When K2PaTaO6 in P4mm is calculated with r2SCAN shifted to the HSE06 gap, the ordinary-ray index of refraction at a wavelength of 589 nm is 1.99 and the index of refraction for c-polarized light (589 nm) is 1.98.
When GdBi2O4Cl in P4/mmm is calculated with r2SCAN shifted to the HSE06 gap, the ordinary-ray index of refraction at a wavelength of 589 nm is 2.30 and the index of refraction for c-polarized light (589 nm) is 2.21.
When FePdCl6 in C2/c is calculated with r2SCAN+U+rVV10 shifted to the HSE06 gap, the n(589 nm) at 17° from c is 2.33, the refractive index for 589 nm light polarised at an angle of 19° to the a-axis is 2.49 and the refractive index for 589 nm light polarised parallel to the b-axis is 2.59.
We ran r2SCAN shifted to the HSE06 gap on GdCuO2 in R-3m and found that its ordinary-ray index of refraction at a wavelength of 589 nm is 2.24 and its index of refraction for c-polarized light (589 nm) is 2.07.
We ran r2SCAN+rVV10 shifted to the HSE06 gap on BaS2 in I4/mcm and found that its ordinary-ray index of refraction at a wavelength of 589 nm is 2.40 and its index of refraction for c-polarized light (589 nm) is 2.20.
When La2FeN3 in Immm is calculated with r2SCAN shifted to the HSE06 gap, the refractive index n_a at 589 nm is 2.74, the refractive index for 589 nm light polarised parallel to the b-axis is 5.31 and the index of refraction for c-polarized light (589 nm) is 4.35.
When CuHPO4 in R-3 is calculated with r2SCAN shifted to the HSE06 gap, the ordinary-ray index of refraction at a wavelength of 589 nm is 1.63 and the index of refraction for c-polarized light (589 nm) is 1.66.
We ran r2SCAN shifted to the HSE06 gap on SrNb6O16 in Amm2 and found that its refractive index n_a at 589 nm is 2.58, its refractive index for 589 nm light polarised parallel to the b-axis is 2.24 and its index of refraction for c-polarized light (589 nm) is 2.32.
When Sr2CuUS5 in Cmc21 is calculated with r2SCAN shifted to the HSE06 gap, the refractive index n_a at 589 nm is 2.88, the refractive index for 589 nm light polarised parallel to the b-axis is 2.80 and the index of refraction for c-polarized light (589 nm) is 2.51.
We ran r2SCAN+U shifted to the HSE06 gap on SrFePoO6 in C2 and found that its n(589 nm) at 19° from c is 2.13, its refractive index for 589 nm light polarised at an angle of 21° to the a-axis is 2.67 and its refractive index for 589 nm light polarised parallel to the b-axis is 2.73.
When CaYAgTe2Se in Cmcm is calculated with r2SCAN+rVV10 shifted to the HSE06 gap, the refractive index n_a at 589 nm is 3.45, the refractive index for 589 nm light polarised parallel to the b-axis is 3.53 and the index of refraction for c-polarized light (589 nm) is 3.14.
We ran r2SCAN shifted to the HSE06 gap on KNa2AlH6 in R3 and found that its ordinary-ray index of refraction at a wavelength of 589 nm is 1.73 and its index of refraction for c-polarized light (589 nm) is 1.72.